First-principles data

crystal & symmetry & case & theory & remark & solution enthalpy referenced to the pure solute element [eV] \\
\hline
hexagonal Sb$_2$Te & P$\bar{3}$m1 & isolated As solute atom & r²SCAN+rVV10 & it replaces Te; with a chemical potential of -0.22 eV for the replaced atom & -0.08 \\
WRu$_7$ & P$\bar{6}$m2 & isolated Mo solute atom & r2SCAN & it replaces W; with a chemical potential of -0.32 eV for the replaced atom & -0.29 \\
Co2MnAl & Fm-3m & dilute Ta solute & r2SCAN & it replaces Mn; with a chemical potential of -0.3 eV for the replaced atom & -1.08 \\
orthorhombic MnAl$_6$ & - & isolated Cu solute atom & r2SCAN & it replaces Al; with a chemical potential of 0.0 eV for the replaced atom & -0.14 \\